DFT results

crystal & symmetry & theory & result \\
\hline
YbU(PO4)2 & C2, no. 5 & r2SCAN+U & dNN(P–O) 1.52 Å; dNN(Yb–O) 2.36 Å; dNN(U–O) 2.42 Å \\
Ag2BO2F & Cmcm, no. 63 & r2SCAN meta-GGA & frequency of the strongest IR mode 1395 1/cm; IR intensity of the most intense mode 2365 km/mol; infrared intensity sum 3553 km/mol; highest polar longitudinal optical phonon frequency 1536 1/cm \\